Task: estimate the DFT-PBEsol result for ordered Zr<sub>0.5</sub>Ti<sub>0.5</sub>O<sub>2</sub> [Pmmm].
Answer: cell volume per atom 11.6 Å^3/atom

Task: estimate the DFT (r2SCAN) result for L12 Ni<sub>3</sub>Co.
Answer: computed band-gap energy 0.00 eV

Task: estimate the DFT (r2SCAN) result for Sr2MgAg4Zn3 [P-4m2].
Answer: avg. Bader charge (Sr) 1.40 e, avg. Bader charge (Mg) 1.38 e, avg. Bader charge (Ag) -0.92 e and avg. Bader charge (Zn) -0.17 e

Q: What does DFT (r2SCAN) give for Zr4N [Cmce]?
A: The S<sub>11</sub> at 0 K is 5.21 1/TPa, the S<sub>22</sub> at 0 K is 5.13 1/TPa, the S<sub>33</sub> at 0 K is 6.37 1/TPa, the S<sub>12</sub> at 0 K is -0.94 1/TPa, the S<sub>13</sub> at 0 K is -2.17 1/TPa and the S<sub>23</sub> at 0 K is -0.92 1/TPa.

Q: What does DFT (r2SCAN) give for V<sub>4</sub>C [I4<sub>1</sub>/amd]?
A: The reflectance at 450 nm is 58 %, the reflectance at 550 nm is 56 %, the reflectance at 633 nm is 58 % and the reflectance at 650 nm is 59 %.

Task: estimate the r2SCAN with HSE06 band edges result for a platinum vacancy defect in CuPt<sub>2</sub>S<sub>4</sub> [P2/m] (Wyckoff site 1h, x = 0.5, y = 0.5, z = 0.5) (remark: further charges may be stable).
Answer: relaxation energy E<sub>rel</sub> (hole capture, initial charge -1) 0.05 eV and emission linewidth at room temperature for hole capture by the -1 charge state 0.12 eV

Task: estimate the r2SCAN with HSE06 band edges result for a carbon-on-nitrogen substitution in rock salt ScN (in the growth regime where the defect forms most readily).
Answer: formation energy (E<sub>F</sub> = E<sub>g</sub>/2) 1.02 eV

Q: What does DFT (r2SCAN) give for La<sub>2</sub>Ni<sub>3</sub>AuSi<sub>4</sub> [P-4m2]?
A: The average QTAIM atomic volume of La is 19.8 Å^3, the average QTAIM atomic volume of Ni is 14.7 Å^3, the average QTAIM atomic volume of Au is 21.9 Å^3 and the average QTAIM atomic volume of Si is 15.7 Å^3.